Ag3InSb2 (space group I4/mmm) | HSE06 | frequency of the lowest Γ-point optical mode (negative values denote imaginary frequencies): -41.55 cm-1
SrRuIrAs2 (space group I-4m2) | HSE06 | frequency of the lowest Γ-point optical mode (negative values denote imaginary frequencies): 88.64 cm-1
monoclinic ordered Sc2P0.5As0.5Bi (space group P2/m), +3.6% shear strain between [010] and [001] | PBEsol | frequency of the lowest Γ-point optical mode (negative values denote imaginary frequencies): 64.20 cm-1
rhombohedral TiNb4 (space group R-3m) | HSE06 | frequency of the lowest Γ-point optical mode (negative values denote imaginary frequencies): 105.2 cm-1
tetragonal HfPdCu (space group P4/nmm) | PBEsol | frequency of the lowest Γ-point optical mode (negative values denote imaginary frequencies): 75.68 cm-1 | phonon resistivity ρ_ph perpendicular to c at T = 300 K: 11.55 μΩ·cm | phonon-limited resistivity along the c axis at 300 K: 17.96 μΩ·cm | e-ph coupling constant: 0.226 | conduction-electron mean free path at 300 K: 14.96 nm
tetragonal MnGa2S4 (space group I-4), -3% biaxial strain in the (001) plane | PBEsol | frequency of the lowest Γ-point optical mode (negative values denote imaginary frequencies): 96.44 cm-1
orthorhombic ordered Ba0.5Sr0.5Ag2GeSi (space group Amm2) | SevenNet-l3i5 (machine-learned potential) | frequency of the lowest Γ-point optical mode (negative values denote imaginary frequencies): 39.31 cm-1
monoclinic ordered ZnSe0.25S0.5Te0.25 (space group Cm), +3.6% uniaxial strain along [100], other dimensions held | PET-OMat-S (machine-learned potential) | frequency of the lowest Γ-point optical mode (negative values denote imaginary frequencies): 49.79 cm-1
HfTiAu2 (space group P4mm), at 5 GPa | PET-OMat-S (machine-learned potential) | frequency of the lowest Γ-point optical mode (negative values denote imaginary frequencies): 99.78 cm-1
cubic TiRuRhTl (space group F-43m) | PET-OMat-S (machine-learned potential) | frequency of the lowest Γ-point optical mode (negative values denote imaginary frequencies): 168.7 cm-1
tetragonal MgSc4Zr (space group P4/mmm) | PBEsol | frequency of the lowest Γ-point optical mode (negative values denote imaginary frequencies): 83.27 cm-1 | phonon resistivity ρ_ph perpendicular to c at T = 300 K: 54.34 μΩ·cm | phonon-limited resistivity along the c axis at 300 K: 114.4 μΩ·cm | e-ph coupling constant: 0.474 | conduction-electron mean free path at 300 K: 2.484 nm
hexagonal Cr2AlB (space group P63/mmc), +0.8% uniaxial strain along [11-20] | r2SCAN | frequency of the lowest Γ-point optical mode (negative values denote imaginary frequencies): 119.2 cm-1
MgLa2TlN (space group P4/mmm) | AM05 | frequency of the lowest Γ-point optical mode (negative values denote imaginary frequencies): 55.88 cm-1
V3MoN4 (space group P-6m2) | PBEsol | frequency of the lowest Γ-point optical mode (negative values denote imaginary frequencies): 259.6 cm-1 | phonon resistivity ρ_ph perpendicular to c at T = 300 K: 10.87 μΩ·cm | phonon-limited resistivity along the c axis at 300 K: 7.651 μΩ·cm | e-ph coupling constant: 0.130 | conduction-electron mean free path at 300 K: 17.63 nm
tetragonal CuMn2InS4 (space group I-42m) | HSE06 | frequency of the lowest Γ-point optical mode (negative values denote imaginary frequencies): 77.08 cm-1
tetragonal ZrWGe2Si2 (space group P4mm) | PBEsol | frequency of the lowest Γ-point optical mode (negative values denote imaginary frequencies): 129.3 cm-1 | phonon resistivity ρ_ph perpendicular to c at T = 300 K: 20.90 μΩ·cm | phonon-limited resistivity along the c axis at 300 K: 35.16 μΩ·cm | e-ph coupling constant: 0.506 | conduction-electron mean free path at 300 K: 8.813 nm
cubic Ca2Sn (space group Fm-3m), on the lattice of Ca2Ge | PBEsol | frequency of the lowest Γ-point optical mode (negative values denote imaginary frequencies): 181.3 cm-1
cubic Ca4Ni (space group Pm-3m) | PBEsol | frequency of the lowest Γ-point optical mode (negative values denote imaginary frequencies): 73.30 cm-1
tetragonal Ta3Pd2 (space group I4/mmm) | r2SCAN | frequency of the lowest Γ-point optical mode (negative values denote imaginary frequencies): 100.5 cm-1
cubic ordered Mg0.5Zn0.5La (space group Fm-3m) | HISS | frequency of the lowest Γ-point optical mode (negative values denote imaginary frequencies): 89.50 cm-1
PbCd2S2Se (space group Cmc21) | PBEsol | frequency of the lowest Γ-point optical mode (negative values denote imaginary frequencies): 34.86 cm-1
TiCrIrZn (space group F-43m) | PBEsol | frequency of the lowest Γ-point optical mode (negative values denote imaginary frequencies): 181.4 cm-1
calcium titanate-type MgAl2O4 | r2SCAN | frequency of the lowest Γ-point optical mode (negative values denote imaginary frequencies): 117.7 cm-1 | directionally averaged lattice thermal conductivity κ_L at 300 K: 15.39 W/m-K | isotropic average of the lattice thermal conductivity tensor at 300 K in the absence of isotopic disorder: 15.57 W/m-K [measured: MgAl2O4 (Fd-3m): thermal conductivity = 15 W/(m K) (ceramic)]
dhcp Cu | LDA+SOC | frequency of the lowest Γ-point optical mode (negative values denote imaginary frequencies): 85.24 cm-1